Simulation summary

Compound, Space group, Case, Functional, Remark, Result
Tm2MgSe4 spinel, -, -, r2SCAN+rVV10, -, mean atoms-in-molecules (AIM) basin volume for Tm 15.0 Å^3; mean atoms-in-molecules (AIM) basin volume for Mg 7.1 Å^3; mean atoms-in-molecules (AIM) basin volume for Se 37.6 Å^3
Na (110) on a tungsten carbide-type TaN (10−10) substrate, -, -, r2SCAN+rVV10, -, separation work 1.34 J m-2; Wad (capped at 2γ_metal) 0.526 J m-2; θc 0 deg; interface spacing 2.26 Å
orthorhombic MoPt2(100) slab, "Immm, orthorhombic", slab thickness = 8.2 Å, vdW-DF3-opt1, -, mean density of states in a window of roughly ±0.2 eV centred on EF 0.796 states/eV per atom
tetragonal Ca2ScAg3, "P4/mmm, tetragonal", -, DFT (r2SCAN), -, ρ × λ (worst axis) 16.2 ×10⁻¹⁶ Ω m²
orthorhombic Sr2Ir3Sb4, "Fmmm, orthorhombic", -, DFT (r2SCAN), -, unscreened Drude plasma energy 2.52 eV; smallest principal Drude plasma energy ħω_p 1.78 eV; lowest plasmon energy ħω_pl 14.87 eV; solar absorptance αs (opaque) 52 %; VLT (10 nm film) 22 %; hyperbolic bandwidth 0.00 eV
triclinic C9H7ClN2, "P-1, triclinic", -, r2SCAN+rVV10, -, mean Bader charge on carbon atoms 0.25 e; mean Bader charge on hydrogen atoms 0.07 e; mean Bader charge on nitrogen atoms -1.27 e; mean Bader charge on chlorine atoms -0.24 e
triclinic C4H8N2O2Se, "P-1, triclinic", "(010) biaxial strain, ε = -1%", r2SCAN+D3(BJ), -, cell volume per atom 10 Å³ per atom
monoclinic Gd(SO4)Cl, "P21/c, monoclinic", -, DFT (r2SCAN), -, calculated direct gap Eg^dir 3.52 eV
Ni3Sn4 (20-1) (C2/m) deposited on LaNbO4 (010) (C2/c), -, -, r2SCAN+rVV10, this method failed a lab check: work of separation, ideal work of separation (W_sep) 0.70 J m-2
NiRu5Ga6, Immm, -, DFT (r2SCAN), -, absorption cross section per unit volume of a small sphere in water from 400 to 700 nm 17 μm²/μm³; absorption cross section per unit volume of a small sphere in water from 700 to 1350 nm 9.5 μm²/μm³
orthorhombic BaCuAlP2, "Cmme, orthorhombic", -, DFT (r2SCAN), -, mean Bader charge on barium atoms 1.42 e; mean Bader charge on copper atoms 0.13 e; mean Bader charge on aluminum atoms 2.15 e; mean Bader charge on phosphorus atoms -1.85 e
monoclinic Y8NiAu2, "C2/m, monoclinic", -, DFT (r2SCAN), -, bulk elastic modulus 56 GPa
rhombohedral Ag5Zn, "R-3c, rhombohedral", -, DFT (r2SCAN), -, 4d orbital population per Ag atom (occupied states) 9.9; mean energy of the filled silver 4d states measured from the Fermi level -4.90 eV; 3d orbital population per Zn atom (occupied states) 10; mean energy of the filled zinc 3d states measured from the Fermi level -7.62 eV
monoclinic LiCa2AlAs2Se, "P2/m, monoclinic", -, DFT (r2SCAN), -, net spin moment 0.0 μ_B/atom
V6Ga2C, I4/mmm, -, SevenNet-l3i5 (machine-learned potential), doubtful: it relaxed to a cell whose proportions differ from the given one's by over 8%, cell volume per atom 13 Å³ per atom
LaSc2MgPt2, P-3m1, -, DFT (r2SCAN), -, bulk elastic modulus 75 GPa
monoclinic GeTl2S4, "C2/m, monoclinic", -, PET-MAD-S 1.6 (machine-learned potential), -, cell volume per atom 24 Å³ per atom
trigonal SrBiSbO6, "P-31c, trigonal", -, DFT (r2SCAN), -, me* in the ab plane 0.44 mₑ; electron effective mass along c 0.74 mₑ
rhombohedral CsCuRu2O8, "R-3, rhombohedral", -, r2SCAN+U, -, cell volume per atom 17 Å³ per atom
tetragonal Cu12Ga3Ge, "P4/mmm, tetragonal", -, DFT (r2SCAN), -, unscreened Drude plasma energy 7.88 eV; smallest principal Drude plasma energy ħω_p 7.47 eV; lowest plasmon energy ħω_pl 16.54 eV; plasmonic figure of merit −ε′/ε″ at 633 nm 1.4; solar absorptance αs (opaque) 21 %; VLT (10 nm film) 34 %
Hg0.6875Mg0.3125Se–Hg0.1875Mg0.8125S0.1875Se0.4375Te0.375 heterointerface on a (001) CdSe substrate, -, -, HSE06 with spin–orbit coupling, -, conduction-band edge of Hg0.1875Mg0.8125S0.1875Se0.4375Te0.375 above that of Hg0.6875Mg0.3125Se 1.198 eV; valence-band edge of Hg0.6875Mg0.3125Se above that of Hg0.1875Mg0.8125S0.1875Se0.4375Te0.375 0.145 eV; calculated band gap Eg of Hg0.6875Mg0.3125Se 0.703 eV; calculated band gap Eg of Hg0.1875Mg0.8125S0.1875Se0.4375Te0.375 2.046 eV
cubic Nd3InN, "Pm-3m, cubic", -, PBEsol+U+SOC, -, net spin moment 1.8 μ_B/atom
amorphous S0.73Te0.2As0.07, -, -, r2SCAN+rVV10, a learned potential made the glass, volumetric mass density 3.174 g/cm^3; E 13.380 GPa; average CN 2.143; mean nearest-neighbour bond distance 2.292 Å; ΔEf 0.094 eV atom⁻¹
monoclinic Rb2(PF6)F2, "C2/m, monoclinic", -, DFT (r2SCAN), -, energy above the convex hull 62 meV/atom; atomization energy per atom 3.78 eV atom⁻¹; ρ_calc 2.96 g/cm^3
AuTaS3, Pnma, -, DFT (r2SCAN), -, mean Bader charge on gold atoms 0.14 e; mean Bader charge on tantalum atoms 2.11 e; mean Bader charge on sulfur atoms -0.75 e
TeO2 (110) (P41212) deposited on CaF2 (111) (Fm-3m), -, -, r2SCAN+rVV10 with HSE06 band edges, -, valence-band edge of TeO2 above that of CaF2 2.75 eV; conduction-band edge of TeO2 above that of CaF2 -2.62 eV
rhombohedral KBa2SrCrTiRu2O12, "R3m, rhombohedral", -, "r2SCAN, by a search for non-collinear orders", -, net moment μ_net with unconstrained spin directions 0.00 μB per formula unit
trigonal HfZrInC, "P-3m1, trigonal", -, DFT (r2SCAN), -, formation enthalpy -0.8 eV atom⁻¹
2H-WSe2, "P63/mmc, hexagonal", O_Se-H_i pair, hybrid DFT (HSE06), -, "binding energy Eb for p-type limit, EF = Ev (positive means attraction) 0.24 eV; binding energy Eb for EF = Ev + Eg/2 (positive means attraction) 0.24 eV; binding energy Eb for n-type limit, EF = Ec (positive means attraction) 0.13 eV; binding energy Eb for neutral pair from neutral constituents (positive means attraction) 0.10 eV"
rhombohedral Cs2NaTi3F12, "R-3m, rhombohedral", -, r2SCAN+U, -, Cs-site Vzz 0.23 ×10²¹ V/m²; (Vxx − Vyy)/Vzz at the Cs site 0.00; modulus of the cesium nuclear quadrupole coupling e²Qq/h 0.019 MHz; highest NQR transition frequency for Cs 0.004 MHz; Na-site Vzz 0.77 ×10²¹ V/m²; (Vxx − Vyy)/Vzz at the Na site 0.00
orthorhombic VRuAs, "Pnma, orthorhombic", -, DFT (r2SCAN), -, 3d-projected local density of states at the Fermi level per eV per vanadium atom 0.27; 4d-projected local density of states at the Fermi level per eV per ruthenium atom 0.11; 4s-projected local density of states at the Fermi level per eV per arsenic atom 0.003; 4p-projected local density of states at the Fermi level per eV per arsenic atom 0.032
rhombohedral Ba2Sr(BO3)2, "R-3m, rhombohedral", -, DFT (r2SCAN), -, cell volume per atom 15 Å³ per atom